First-principles data

Y6Mg5In [Cmmm] by r2SCAN meta-GGA → states at the Fermi level per eV per atom of its element (Y 4d) 1.64, states at the Fermi level per eV per atom of its element (In 5s) 0.021, states at the Fermi level per eV per atom of its element (In 5p) 0.33
Fe6RhPd12 [R-3] by r2SCAN meta-GGA → states at the Fermi level per eV per atom of its element (Fe 3d) 0.86, states at the Fermi level per eV per atom of its element (Rh 4d) 1.24, states at the Fermi level per eV per atom of its element (Pd 4d) 0.32
Sr4Ge5Si2 [P2/m] by r2SCAN meta-GGA → states at the Fermi level per eV per atom of its element (Sr 4d) 0.46, states at the Fermi level per eV per atom of its element (Ge 4s) 0.053, states at the Fermi level per eV per atom of its element (Ge 4p) 0.34, states at the Fermi level per eV per atom of its element (Si 3p) 0.31
LaNi2 [C2/m] by r2SCAN meta-GGA → states at the Fermi level per eV per atom of its element (La 5d) 0.62, states at the Fermi level per eV per atom of its element (La 4f) 0.050, states at the Fermi level per eV per atom of its element (Ni 3d) 0.71